We ran r2SCAN+rVV10 on rhombohedral Cr1 Ge1 Se3 (space group R3̄) and found that its Pugh's ratio B/G is 1.67, its longitudinal wave speed cL is 3.57 km/s, its shear-wave speed cs is 2.06 km/s, its average acoustic velocity is 2.29 km/s, its Debye temperature is 242 K and its minimum lattice thermal conductivity is 0.54 W m⁻¹ K⁻¹.
We ran DFT-r2SCAN on orthorhombic Ca2 La3 Ru1 (space group Immm) and found that its g(EF) is 1.18 per eV per atom.